Formula	Space group	Functional	Magnetic moment per atom [Bohr magnetons per atom]
WSnFeO6	C2/c, No. 15	r2SCAN+U	0.0
NbInF5	Imma, No. 74	DFT-r2SCAN	0.0
NaCaMnBr5	C2/c	r2SCAN+U+rVV10	0.0
V2NaBr6	C2/m, No. 12	r2SCAN+U+rVV10	0.6